Calculated properties

| Compound | Symmetry | Case | Theory | Remark | Result | lab value |
|---|---|---|---|---|---|---|
| SOD-magnesium monoxide | - | - | r2SCAN | - | Poisson's ratio (Hill) 0.345; longitudinal acoustic velocity (polycrystalline average) 8.116 km/s; polycrystalline transverse sound velocity 3.950 km/s; ΘD (elastic) 543.3 K | MgO (Fm-3m): transverse speed of sound 5.9974 km/s, Debye temperature 946 K (calorimetric, low-temperature limit); MgO (cubic, Fm-3m): Poisson's ratio 0.18; MgO (rock salt, Fm-3m): longitudinal speed of sound 9.699 km/s (298 K, Hill average of single-crystal elastic constants, ultrasonic pulse) |
| LaPdPtIn | R3m | - | r2SCAN | - | interband ε2 at 0.5 eV 73; interband ε2 at 0.75 eV 42; interband ε2 at 1 eV 25; interband ε2 at 1.25 eV 18; interband ε2 at 1.5 eV 12; interband ε2 at 2 eV 8.7 | - |
| Pb2(HF2)(PF6)F2 | P-1 | - | r²SCAN+rVV10 | - | single-crystal elastic constant C44 19.6 GPa; single-crystal elastic constant C55 23.9 GPa; single-crystal elastic constant C66 10.3 GPa; single-crystal elastic constant C14 -3.0 GPa; single-crystal elastic constant C15 0.0 GPa; single-crystal elastic constant C16 6.1 GPa | - |
| CoSi(001)/Ni(001) interface | - | - | r²SCAN+rVV10 | - | vertical distance across the interface 1.66 Å | - |
| LaAu5Ga2Sn | P4/mmm | - | r2SCAN | - | G-modulus 20.5 GPa; Young's modulus E 57.5 GPa; Poisson ratio 0.40; density 12.7 g/cm3; bulk modulus −V(∂P/∂V) 97.1 GPa; universal anisotropic index 0.70 | - |
| BaPt2P2 | P4/nmm | - | r2SCAN | - | absorption cross section per unit volume of a small sphere in water from 400 to 700 nm 22 μm²/μm³; absorption cross section per unit volume of a small sphere in water from 700 to 1350 nm 7.7 μm²/μm³ | - |
| SrWMnP2 | I-4m2 | - | r2SCAN | - | spontaneous magnetization 0.37 T; spin polarization at the Fermi level -6 % | - |
| K2S | Fm-3m | - | r²SCAN+rVV10 | - | specific heat cv at 298 K 0.654 J g⁻¹ K⁻¹ | - |
| NiAg3In2 | P-3m1 | - | r2SCAN | - | formation enthalpy 0.0 eV per atom | - |
| AgIrPt4Al8 | P2/m | - | r2SCAN | - | density 9.915 g/cm3; average nearest-neighbor distance 2.531 Å; lattice parameter along the a axis 7.319 Å; cell parameter along the b axis 4.259 Å; length of lattice vector c 7.397 Å; interaxial angle β in the conventional cell 109.7 deg | - |
| Na2Se(111)/SnNb2O6(100) interface | - | - | r²SCAN+rVV10 with HSE06 band edges | - | valence band offset ΔEv (positive if lower in SnNb2O6) -0.648 eV; conduction band offset ΔEc (positive if lower in SnNb2O6) -0.181 eV | - |
| GdScO3 (gadolinium scandium oxide) | Pnma | (021) facet | r²SCAN+rVV10 | - | surface energy 1.9 J/m^2 | - |
| Zn3Ge | Pm-3m | - | PBEsol | - | polarization-averaged intraband plasma energy 10.58 eV; direction-averaged ρλ 6.348 10⁻¹⁶ Ω m²; Poisson's ratio (Hill) 0.459 | - |
| CdSe (cadmium(II) selenide) | R3m | temperature: 300 K | r²SCAN+rVV10 | - | median free path of the heat carriers 88 nm; thermal-conductivity-weighted median phonon group velocity 1.5 km/s; median relaxation time τ of the heat carriers 54 ps | - |
| Y5Pt6 | Cmmm | - | r2SCAN | - | total DOS at the Fermi energy calculated with SOC 0.64 per eV per atom; E_coh (SOC) 5.89 eV per atom | - |
| HfTaMoO6 | P-31c | - | r²SCAN+U | - | absolute value of the spin moment μS at the Mo site (SOC included) 1.85 μB | - |
| ZrNbAu | P4/nmm | - | r2SCAN | - | interband ε2 at 0.5 eV 45; interband ε2 at 0.75 eV 37; interband ε2 at 1 eV 26; interband ε2 at 1.25 eV 24; interband ε2 at 1.5 eV 25; interband ε2 at 2 eV 20 | - |
| WO(P2O7) | Pnma | - | HSE06 | - | computed Eg (1L) 3.62 eV | - |
| P-6m2 MoP(10-10) on Fm-3m CaS(100) | - | - | r²SCAN+rVV10 with HSE06 band edges | this method failed a lab check: a barrier's change between two metals on one substrate | n-type barrier height 2.00 eV; p-type barrier height 1.40 eV | - |
| Ni8Al2As | Immm | - | r2SCAN | - | Ni 3d orbital occupancy per atom 8.9; occupied Ni 3d band center relative to the Fermi level -1.93 eV; Al 3p orbital occupancy per atom 2.6; occupied Al 3p band center relative to the Fermi level -3.97 eV; As 4s orbital occupancy per atom 1.6; occupied As 4s band center relative to the Fermi level -12.89 eV | - |
| non-crystalline Ge0.25Te0.4Se0.35 | - | - | r²SCAN+rVV10 | a learned potential made the glass | specific heat capacity in the harmonic approximation at 100 K 0.190 J g⁻¹ K⁻¹; specific heat capacity in the harmonic approximation at 150 K 0.220 J g⁻¹ K⁻¹; specific heat capacity in the harmonic approximation at 200 K 0.234 J g⁻¹ K⁻¹; specific heat capacity in the harmonic approximation at 250 K 0.242 J g⁻¹ K⁻¹; specific heat capacity in the harmonic approximation at 300 K 0.246 J g⁻¹ K⁻¹; specific heat capacity in the harmonic approximation at 400 K 0.251 J g⁻¹ K⁻¹ | - |
| MnP-type rhodium monoarsenide | - | - | r2SCAN | - | median phonon energy weighted by contribution to the resistivity at 77 K 13 meV | - |
| AuSn(0001) grown on BeS(110) | - | - | r²SCAN+rVV10 | this method failed a lab check: work of separation | interfacial work of separation 0.102 J/m^2 | - |
| BiAsO3 | P21/c | - | r²SCAN+rVV10 | without LO-TO splitting | top zone-centre optical mode 739 cm^-1 | - |